DFT results

## GaAs(110) [F-43m] covered by InGaSb2(100) [P-4m2] [zincblende (110)]
r2SCAN+rVV10 results
W_sep: 0.70 J/m²
shortest interatomic distance across the interface: 2.39 Å
interfacial dipole: -0.41 eV

## Cu4 Sc3 Si2(10-10) surface (space group P-62m), t_film = 21.9 Å
vdW-DF2 results
electronic DOS in a window of about ±0.2 eV centered on the Fermi energy: 0.556 states/eV per atom

## C4Cl3CoO4Si (space group R3), at 3 GPa
PBEsol0 results
calculated band gap: 6.0 eV

## Ce2 K3 La1 S6 (space group C2/m)
r2SCAN+rVV10 shifted to the HSE06 gap results
energy at which direct absorption first reaches 1 per micrometre: 3.03 eV
calculated blueshift of the absorption onset from the bandgap: 0.05 eV
energy at which direct absorption first reaches 10 per micrometre: 5.41 eV
589 nm absorption coefficient due to k-conserving transitions: 0.00 per μm
limiting efficiency of a 0.5-micrometre-thick solar cell based on the direct absorption spectrum: 3.7 %

## Hf2 N8 Sr3 Ta2(100) surface (space group C2/m)
DFT-r2SCAN results
specific surface energy: 0.9 J/m²

## Ba1 Mn2 O8 V2 (space group R-3)
r2SCAN+U results
theoretical density: 4.58 g/cc
energy relative to competing phases: 12 meV atom⁻¹

## Ba2 Bi1 La1 O6 (space group C2/m), Bi vacancy defect
r2SCAN with HSE06 band edges results
zero-phonon transition energy for hole capture by the q = -1 defect: 1.99 eV
reorganisation energy λ for hole capture by a centre of charge -1: 0.78 eV
⟨ħω⟩ (h⁺ capture, initial q = -1): 42 meV
lower limit of the Huang-Rhys parameter for hole capture at q = -1: 18.7
classical activation barrier to radiationless hole capture at a centre of charge -1: 0.47 eV
Eem (radiative h⁺ capture, initial charge -1): 1.21 eV

## Cd1 Fr1 S3 Y1 (space group Cmcm)
r2SCAN+rVV10 results
average Bader volume of Fr: 41.3 Å³
average Bader volume of Y: 14.6 Å³
average Bader volume of Cd: 18.6 Å³
average Bader volume of S: 32.9 Å³

## Sc1 Sn1 Zn1 (space group Pnma)
DFT-HSE06 results
electronic DOS in a window of about ±0.4 eV centered on the Fermi energy: 0.419 states/eV per atom

## A15 Nb3Te, I replacing Te, substituted fraction x = 1/8
TM results
electronic DOS in a window of about ±0.4 eV centered on the Fermi energy: 0.551 states/eV per atom

## Ir2PdSi2 (space group P4/mbm)
DFT (LDA) results
volume: 13 Å³ per atom

## Al1 Si2 Tm2 (space group Immm)
DFT-r2SCAN results
Tm-5d N(EF) per eV per Tm atom: 0.71
Al-3p N(EF) per eV per Al atom: 0.15
Si-3p N(EF) per eV per Si atom: 0.20

## BaCu2SnS4 (barium copper tin sulfide) (space group P3121), Cu on the Ba site
r2SCAN with HSE06 band edges results
ε(0/-) − Ev: 0.07 eV
Ec − ε(0/-): 1.53 eV

## Au1 Ba1 S3 Y1 (space group Cmcm)
DFT-r2SCAN results
incompressibility: 55 GPa

## Tc7Ni9 (space group I4/mmm)
DFT-r2SCAN results
net magnetization: 0.3 μB/atom

## As1 K1 Mo1 O6 (space group Pnma)
DFT-r2SCAN results
square root of the a-axis mean-square displacement of K at 298 K: 0.152 Å
rms displacement of K along the b axis at 298 K: 0.129 Å
u_rms of K along c at 298 K: 0.172 Å
square root of the a-axis mean-square displacement of Mo at 298 K: 0.078 Å
rms displacement of Mo along the b axis at 298 K: 0.072 Å
u_rms of Mo along c at 298 K: 0.084 Å

## Co1 Cr1 Cu1 F6 (space group P-31c)
r2SCAN+U results
E_f: -2.3 eV atom⁻¹

## Ca1 Cu1 Ir1 La1 (space group Amm2)
DFT-r2SCAN results
⟨q_Bader⟩(Ca): 1.33 e
⟨q_Bader⟩(La): 1.28 e
⟨q_Bader⟩(Ir): -1.78 e
⟨q_Bader⟩(Cu): -0.83 e

## F6 Li2 Pu1 (space group P-31m)
DFT-r2SCAN results
electron DOS effective mass: 19 m_0
effective density of states in the conduction band at 300 K: 2e+21 cm⁻³
splitting between the lowest CB and the next like-spin CB: 0.57 eV
energy offset to the CBM of the other spin channel: 0.95 eV
hole mass: 17 m_0
valence-band density-of-states effective mass: 9.6 m_0

## Al4 Ca1(101) surface (space group I4/mmm), terminated by Ca over Al and, on the other side, terminated by Al over Al and Al
DFT-r2SCAN results
mean surface energy γ: 0.92 J/m²
half the trace of the mean surface stress tensor (tensile positive): 0.7 N/m

## Ca1 O6 Pb1 Sr1 Zr1 (space group R3), ε_[1-100] = +1.6%, uniaxial
r2SCAN+rVV10 results
volume: 14 Å³ per atom

## zinc-blende ZnS (space group F-43m), Cr substituting for Zn, 1 in 16
DFT-r2SCAN results
a-axis length: 5.399 Å
average distance from the dopant site to its 4 nearest neighbors: 2.385 Å
relative variation of the volume per atom: 0.553 %

## ZnIn4As4S (space group R3m), on the lattice of ZnIn4P4S
DFT-r2SCAN results
remark: without LO-TO splitting
highest-frequency Γ mode without LO–TO splitting: 337 cm⁻¹

## Al1 Cu2 In1 Te4 (space group I-42m), conduction electrons
HSE06 + SOC results
S (900 K, doping 1e+18 cm⁻³): -529 uV/K
S (900 K, doping 1e+19 cm⁻³): -341 uV/K
S (900 K, doping 1e+20 cm⁻³): -167 uV/K
S (900 K, doping 1e+21 cm⁻³): -69 uV/K